Mn(TeO4)(TeO3) (P-3), (0001) surface | r2SCAN+U+rVV10 | surface ionization potential (semilocal DFT) 5.13 eV | surface electron affinity (semilocal DFT) 3.46 eV